Simulation summary

Formula	Space group	Case	experimental value	Method	Remark	Result
Ba2ZrTiO6	#225	F atom occupying an O lattice site (F_O)	-	r²SCAN with HSE06 band edges	further charges may be stable	number of unpaired electrons in the +1 charge state 0.00; number of unpaired electrons in the 0 charge state 1
LaY2Au3	#65	-	-	r2SCAN	-	B_0 85 GPa
Sr4PI5	#12	-	-	r²SCAN+rVV10	-	effective electron mass in the b direction 0.51 m0; effective mass m_n* for electrons 17° away from the a axis 0.58 m0; electron effective mass at 17° from c* 0.69 m0
La6IrAg5	#65	-	-	r2SCAN	-	lightness (L*) 78; CIE a* -8; yellowness (b*) 6; chroma in the CIE L*a*b* colour space 10
Sr2YCu2GaO7 (310) surface	#46	terminated by Cu over Ga, from the bulk band edges	-	HSE06	-	valence band maximum below the vacuum level 5.00 eV
LiAg2Cl3	#63	-	-	r2SCAN	-	calculated electronic band gap 1.78 eV
Ti8Al (001) surface	#139	3.9 Å slab	-	HSE03	-	workfunction 3.62 eV
B35 FeGe	-	-	-	HSE06	-	lowest zone-center optical phonon frequency (negative if imaginary) 94.36 cm⁻¹
BaCuSi	P213	-	-	r2SCAN	-	interband ε_2 at 3 eV 9.9; interband ε_2 at 5 eV 5.9
PbEuI4	#12	-	-	r²SCAN+rVV10	-	I 5p PDOS per atom integrated over occupied states 5.3; iodine 5p band centre (filled states only, valence band top at zero) -3.74 eV
B-type Ho2O3	-	-	Ho2O3 (Ia-3): band gap 5.3 eV	HSE06	4f levels left out	calculated electronic band gap 5.63 eV
Ba5(O2)(PO4)3	#176	-	-	r2SCAN	-	splitting between the top valence band and the next same-spin band 0.39 eV
L12 Ni3Ge (100) surface	#221	-	-	r2SCAN	on the Ni side of (100), next to Ni	r2SCAN H2O* dissociation barrier 0.31 eV; transition-state (TS) energy for H2O splitting at the r2SCAN level -0.24 eV; r2SCAN final-state (FS) energy of H2O split into neighbouring adsorbates -1.32 eV
HfPdCuSi2	#119	-	-	r2SCAN	-	electrical resistivity at 300 K 16.4 μΩ cm
Li2BiPuS4	#10	-	-	r2SCAN	-	average volume of lithium atoms by Bader partitioning 4.1 Å3; average volume of bismuth atoms by Bader partitioning 21.2 Å3; average volume of plutonium atoms by Bader partitioning 20.1 Å3; average volume of sulfur atoms by Bader partitioning 30.8 Å3
double perovskite Ba2YTaO6	#225	K atom occupying a Ba lattice site (K_Ba)	-	r²SCAN with HSE06 band edges	The perfect crystal gains by a distortion that a defect or a carrier set off in another calculation, so it is probably unstable at 0 K, and these numbers are for the undistorted form	number of unpaired electrons in the +1 charge state 0.00; number of unpaired electrons in the 0 charge state 1; number of unpaired electrons in the -1 charge state 0.00
C10H8Cu2N8	#14	-	-	r²SCAN+rVV10	-	average volume of copper atoms by Bader partitioning 13.4 Å3; average volume of carbon atoms by Bader partitioning 10.1 Å3; average volume of nitrogen atoms by Bader partitioning 13.0 Å3; average volume of hydrogen atoms by Bader partitioning 6.1 Å3
hauerite (MnS2)	-	at T = 600 K	-	r2SCAN	-	median mean free path (MFP) of heat-conducting phonons 15 nm; median v_g (heat carriers) 3.0 km s⁻¹; median phonon scattering time for heat-carrying modes 3.9 ps
ZnAlGaO4	#74	-	-	r²SCAN+D4	-	cell volume per atom 9.8 Å³/atom
Cd4HgZnTe6	#156	-	-	r2SCAN	-	lowest zone-center optical phonon frequency (negative if imaginary) 16.06 cm⁻¹
GdMgAg2	#225	-	-	r2SCAN	-	calculated electronic band gap 0.00 eV
Ga2Se2Te	#109	biaxially strained by -0.5% in the (100) plane	-	HSE06	-	calculated direct gap E_g,dir 2.694 eV; hole conductivity effective mass (directional harmonic mean) 0.484 m0; energy difference ΔE with respect to the unstrained lattice 0.053 meV per atom; mean biaxial stress (tension positive) -0.299 GPa
YAgTe2	#19	-	-	LDA	-	calculated electronic band gap 0.41 eV
Sr2AgMg	#11	-	-	PBEsol	-	formation energy from the elements -0.14 eV per atom